First-principles data

formula  space group  system  method  remark  result
AlCa₂Cu₂  C2/c, #15  -  r2SCAN meta-GGA  -  second-order elastic constant C46 2.1 GPa
wadsleyite (Mg2SiO4)  Imma  Mg vacancy, site 4a at 0 0 0  r2SCAN with HSE06 band edges  further charges may be stable  (−/2−) double acceptor level above the valence band 2.19 eV; (−/2−) double acceptor level below the conduction band 4.44 eV